Within r2SCAN+rVV10, MgSe (magnesium selenide) (No. 87) is found to have an average Bader charge of Mg of 1.66 e and an average Bader charge of Se of -1.66 e. body-centered cubic sulfur hexafluoride (P = 2 GPa) was studied in r2SCAN+D3(BJ), where its computed energy gap equals 7.38 eV. Within r2SCAN, the Ni 2p photoelectron line of NiMg2 (No. 140) (reference: NiAl, in space group 221) is found to have a BE relative to E_F of 852.09 eV, a core-level ΔE_b of -0.71 eV, an initial-state term of the binding energy shift ΔE_B of -0.67 eV and a final-state screening contribution to the chemical shift of -0.03 eV. Ta4GeSiC2 (No. 187) was studied in r2SCAN, where its electric field gradient V_zz at Ge equals -11.1 ×10²¹ V/m², its Ge-site field-gradient asymmetry parameter equals 0.00, its absolute value of the nuclear quadrupole coupling constant of germanium equals 52.7 MHz, its max. NQR freq. (Ge) equals 8.78 MHz, its electric field gradient V_zz at Si equals -4.25 ×10²¹ V/m² and its Si-site field-gradient asymmetry parameter equals 0.00. Within r2SCAN, cubic double perovskite strontium magnesium molybdate is found to have a pressure coefficient of the band gap dE_g/dP of 7.6 meV/GPa, a computed change in band gap per unit volumetric strain of -1.10 eV, a computed V(∂E_g^dir/∂V) of -1.24 eV and a bulk modulus B of 144 GPa. I-42d CuGaSe2(110) on F-43m AlP(110) was studied in r2SCAN+rVV10, where its interfacial work of separation equals 1.70 J/m², its shortest interatomic distance across the interface equals 2.21 angstrom and its interface dipole energy equals -0.03 eV. Zn5Lu4Ge6 (No. 36) was studied in r2SCAN, where its Lu 5d partial density of states at the Fermi level per eV per Lu atom equals 0.099, its Lu 4f partial density of states at the Fermi level per eV per Lu atom equals 0.001, its Zn 3d partial density of states at the Fermi level per eV per Zn atom equals 0.004, its Ge 4s partial density of states at the Fermi level per eV per Ge atom equals 0.007 and its Ge 4p partial density of states at the Fermi level per eV per Ge atom equals 0.076. InTi5 (No. 65) (uniaxial strain ∥ [010]: +0.75%) was studied in r2SCAN, where its longest In–X distance (X = first-shell neighbor) equals 3.000 angstrom. Within r2SCAN+rVV10 with HSE06 band edges, CoSn2(101) deposited on BaO2H2(001) (remark: this method failed a lab check: a barrier's change between two metals on one substrate) is found to have an E_c − E_F at the interface of 3.10 eV and an E_F − E_v at the interface of 3.38 eV. Within r2SCAN+D3(BJ)-ATM, TaTlNa2Se4 (No. 121) is found to have a hole effective mass (harmonic mean over directions) of 0.703 m₀. Within r2SCAN+rVV10 with HSE06 band edges, BP(110)/rhombohedral LaAlO3(10-14) is found to have a valence band offset E_v(BP) − E_v(LaAlO3) of 3.50 eV and a conduction band offset E_c(BP) − E_c(LaAlO3) of 0.20 eV. Within r2SCAN, Au2PtBa3 (No. 65) is found to have an unscreened Drude plasma energy of 4.25 eV, a lowest unscreened intraband plasma energy over electric-field directions of 4.05 eV, a first (lowest) plasmon energy of 8.97 eV, an absorptance averaged over the solar spectrum in the opaque limit of 53 %, a VLT (10 nm film) of 42 % and a spectral extent of optical hyperbolicity of 0.00 eV.